Computed values

Crystal	Space group	Method	Result
monoclinic Se33S4	C2	r²SCAN+rVV10	unit cell volume 2016 Å³; number of formula units Z 2
cubic Mo6PtAl	Pm-3	MACE-MPA-0 (machine-learned potential)	unit cell volume (8 atoms) 125.3 Å³
orthorhombic Cs2AgVS4	Fddd	hybrid DFT (HSE06)	conventional cell volume 2067 Å³; number of formula units Z 8
orthorhombic La2CuNi2	Immm	DFT (r2SCAN)	unit cell volume 195.6 Å³; number of atoms in the cell 10; volume per atom 19.56 Å³
Sr2ZrHfO6	P4/mmm	SevenNet-l3i5 (machine-learned potential)	unit cell volume 144.9 Å³; number of atoms in the cell 10
AgVO2(NO3)	P21/m	HSE06+D3	cell volume V (Z = 2) 205.6 Å³; volume per atom 12.85 Å³
tetragonal FeCo2PtN	P4/mmm	DFT (r2SCAN)	volume of the unit cell 55.25 Å³; number of atoms in the cell 5; volume per atom 11.05 Å³
orthorhombic Cd2HgTe3	Imm2	PET-OMAD-S (machine-learned potential)	unit cell volume (12 atoms) 412.6 Å³
InBSb2	R3m	DFT-LDA	volume of the unit cell (hexagonal axes, Z = 3) 300.7 Å³
orthorhombic Ti3Cr5	Cmmm	DFT (PBEsol)	cell volume (16 atoms) 203.7 Å³
Ni3Au	Pm-3m	PET-OMat-S (machine-learned potential)	conventional cell volume (Z = 1) 50.22 Å³
hexagonal MoTe2	P6_3/mmc	HSE06+D3	conventional cell volume 137.6 Å³; number of atoms in the cell 6
Nb3Ru6InGa2	Immm	optPBE-vdW	volume of the unit cell 370.2 Å³; number of atoms in the cell 24; volume per atom 15.42 Å³
PtWCl6	P-1	HSE06+D3	unit-cell volume 715.2 Å³; number of atoms in the cell 32; volume per atom 22.35 Å³
GaGe	P63/mmc	DFT (PBEsol)	cell volume V (4 atoms) 79.21 Å³; volume per atom 19.80 Å³
orthorhombic Sr3Pd2As3	Cmcm	PET-MAD-S 1.6 (machine-learned potential)	conventional cell volume 787.4 Å³; number of atoms in the cell 32; volume per atom 24.61 Å³